Computed values

rhombohedral tellurium disulfide (TeS2) (No. 166) | r²SCAN+rVV10 | energy above hull 89 meV/atom | cohesive energy 2.80 eV/atom | density 4.25 g/cm³ | formation energy with spin-orbit coupling 0.104 eV/atom
KxAg1−xNbO3 (x = 0.5)/KTaO3 heterojunction (substrate: K0.5Ag0.5NbO3(001)) | a dielectric-dependent hybrid + spin-orbit coupling | hole barrier from the first layer into the second 0.471 eV | computed first layer's gap 2.731 eV | computed second layer's gap 3.797 eV
ZrTe3 (P21/m) | r²SCAN+rVV10 | barrier to sliding 2.30 meV/Å² | barrier to sliding, at the harder gap if there are two 2.30 meV/Å²
monoclinic La4SiTeS2 (No. 10) | r²SCAN+rVV10 | band centre from the Fermi level (filled shells, Te 5s) -11.93 eV | electrons per atom (filled shells, Te 5p) 4.3 | band centre from the Fermi level (filled shells, Te 5p) -3.64 eV | electrons per atom (filled shells, S 3p) 4.6 | band centre from the Fermi level (filled shells, S 3p) -4.32 eV
tetragonal dizinc titanate, interstitial hydrogen (H_i), in the growth environment that most promotes this defect | r²SCAN with HSE06 band edges | formation energy with Fermi level at valence band top (charge +1) -1.62 eV | formation energy with Fermi level at valence band top (charge 0) 1.96 eV | formation energy with Fermi level at valence band top (charge -1) 6.08 eV
melt-quenched amorphous B17Ta49Ti34 | r²SCAN (remark: a learned potential made the glass) | Kubo-Greenwood resistivity at 300 K 172 μΩ cm
monoclinic Y2GeO5(10-1) with a cubic VN(100) overlayer | r²SCAN+rVV10 (remark: this method failed a lab check: work of separation) | work of separation 1.24 J/m²
tetragonal CrCo6Sn (No. 123) | GGA-PBEsol (remark: doubtful) | net magnetic moment 0.5 μB/atom
AgCdAlTe3 (Cc), (111) surface | r²SCAN+rVV10 | surface energy 0.5 J/m2
monoclinic La4CoAg2 (No. 12) | r²SCAN | shear modulus 11.3 GPa | Young's modulus 30.5 GPa | Poisson ratio 0.35 | density 6.81 g/cm³ | hydrostatic bulk modulus 27.2 GPa | universal anisotropy index 6.2
rhombohedral LaBr2F (No. 160) | r²SCAN+rVV10 | electron density of states mass 16 m_e | effective density of conduction states at 300 K 1.7e+21 per cm³ | distance to the next conduction band 0.04 eV | hole mass 1.1 m_e | hole density of states mass 1.5 m_e | effective density of valence states at 300 K 4.7e+19 per cm³
monoclinic K3Bi2NpTe6 (No. 12) | r²SCAN+rVV10 | field gradient Vzz (Bi) -4.55 ×10²¹ V/m² | field gradient's asymmetry (Bi) 0.02 | quadrupole coupling size (Bi) 46.4 MHz | highest NQR line (Bi) 7.74 MHz